DFT results

tetragonal YBiV2O8 in I-4m2
functional: GGA-PBEsol
mean linear thermal expansion coefficient at 300 K: 4.727 10⁻⁶/K
thermal expansion coefficient across the c axis at 300 K: 2.588 10⁻⁶/K
thermal expansion coefficient along the c axis at 300 K: 9.004 10⁻⁶/K
mean Grüneisen parameter at 300 K: 0.778
heat capacity at constant pressure at 300 K: 228.8 J/(mol K)
entropy at 298.15 K: 258.0 J/(mol K)